First-principles data

Crystal, Space group, Case, Functional, Result
Sc5Ir4Ag, P4/mmm, -, DFT-r2SCAN, mean Sc Bader volume 10.0 Å^3; mean Ir Bader volume 24.4 Å^3; mean Ag Bader volume 25.1 Å^3
La3CuSnS7, P63, "neutral S vacancy, site 6c at 0.09 0.57 0.26, S-rich", DFT-r2SCAN, energy of formation 1.65 eV
FeSc3, Pnma, -, DFT-r2SCAN, Drude plasma energy ħΩ_p 1.17 eV; √⟨v_F²⟩ 1.45 ×10⁵ m/s; ρ·λ 55.3 ×10⁻¹⁶ Ω m²; minimum plasma frequency 1.01 eV; maximum Drude plasma frequency 1.36 eV; best-axis ρλ 40.2 ×10⁻¹⁶ Ω m²
Hf2Ni9Te, P4/mmm, -, DFT-r2SCAN, Drude plasma energy ħΩ_p 2.18 eV; √⟨v_F²⟩ 2.61 ×10⁵ m/s; ρ·λ 30.1 ×10⁻¹⁶ Ω m²; minimum plasma frequency 0.64 eV; maximum Drude plasma frequency 2.63 eV; best-axis ρλ 20.9 ×10⁻¹⁶ Ω m²
"tetragonal Ta2Si(211)/cubic YPd3(111), coincidence cell 3", -, -, r²SCAN+rVV10, separation work 3.57 J m⁻²; closest atomic contact across the interface 2.30 angstrom; contact potential difference V_CPD 0.279 eV
GaLaMgTe4, Pnma, -, r²SCAN+rVV10, bulk modulus K 37 GPa
K8Sr8BiV7O32, P1, -, DFT-HSE06, computed smallest valence-to-conduction band separation at the same k-point 3.80 eV
F6GeRb2V, Fm-3m, -, r²SCAN+U, site-projected magnetic moment of V 2.28 μ_B
C12H12CuN2O2S, P-1, -, r²SCAN+rVV10, average volume per atom 10.2 Å^3/atom
Ti4CN2, Cmcm, -, "PBEsol+DMFT at 600 K with a fixed double counting, paramagnetic", charge gap of the paramagnetic DMFT solution 0.0 eV; DMFT mass enhancement 1/Z 1.16; coefficient of the T-linear electronic heat capacity per formula unit in DMFT 5.7 mJ/(mol K²); max. local √⟨m_z²⟩ (DMFT) 1.52 μ_B; maximum persistent local magnetic moment along one axis in the paramagnetic state (DMFT) 0.07 μ_B
HgKNaSe2, P2/c, -, r²SCAN+rVV10, electron DOS mass m_de 0.38 m_e; 300 K effective density of conduction-band states N_C 5.9e+18 cm^-3; energy difference between the first and second conduction bands 0.57 eV; valence-band hole effective mass 1.4 m_e; hole DOS effective mass 2.5 m_e; VB effective density of states at 300 K 1e+20 cm^-3
MnPd2Zn, Pmmm, -, DFT-r2SCAN, elastic stiffness C44 83.4 GPa; elastic stiffness C55 52.7 GPa; elastic stiffness C66 91.5 GPa
Ba3Cu2Mg2P4, P-3m1, constrained to the Ba3Mg2Cu2As4 lattice, DFT-PBEsol, softest optical mode frequency at q = 0 (negative if unstable) 47.13 cm^-1
K2Mn(SO4)2·2H2O, P-1, -, optB86b-vdW, spin contribution to the Mn magnetic moment 4.17 μ_B
AsBaBiCa2, P4mm, electron carriers, r²SCAN with spin–orbit coupling, max. power factor/τ (T = 300 K) 9.1 ×10¹⁰ W/(m K² s); max. power factor/τ (T = 600 K) 25 ×10¹⁰ W/(m K² s); max. power factor/τ (T = 900 K) 43 ×10¹⁰ W/(m K² s)
SrCu3Zn, Imma, -, DFT-r2SCAN, reflectance at 450 nm 57 %; reflectance at 550 nm 68 %; reflectance at 633 nm 66 %; reflectance at 650 nm 66 %
CoSe2Ti6, P-62m, -, DFT-r2SCAN, electronic density of states at the Fermi level N(E_F) 0.62 per eV per atom
Co4MnNb, F-43m, (210) surface, DFT-r2SCAN, E_surf 2.70 J m⁻²
Al2Ca2O5, Ima2, "Cr substitutional on Al (Cr_Al), site at 0 0 0.49, multiplicity 4, Wyckoff letter a", DFT-HSE06, "spectral width of the emission at T = 300 K (h⁺ capture, initial q = -1) 0.85 eV"
SiTa2, P-3m1, -2% (10-10) biaxial strain, MACE-MPA-0 (machine-learned potential), strain energy 8.979 meV/atom; average in-plane stress (tensile positive) -4.505 GPa
AlInSc2, Fm-3m, -, PET-OMat-S (machine-learned potential), softest optical mode frequency at q = 0 (negative if unstable) 166.3 cm^-1
O10Si2Zn5, C2221, -, DFT-r2SCAN, bulk modulus K 111 GPa
Rb2TcO4, Pnma, -, DFT-r2SCAN, convex hull distance ΔE_hull 6 meV/atom; energy of cohesion 4.57 eV/atom; mass density 3.94 g/cm³
Co4Ni7Rh, P-1, -, DFT-r2SCAN, smallest cobalt–cobalt separation d_min 2.42 angstrom; first-neighbor distance r(Co–Ni) 2.42 angstrom; smallest nickel–nickel separation d_min 2.43 angstrom; first-neighbor distance r(Ni–Rh) 2.50 angstrom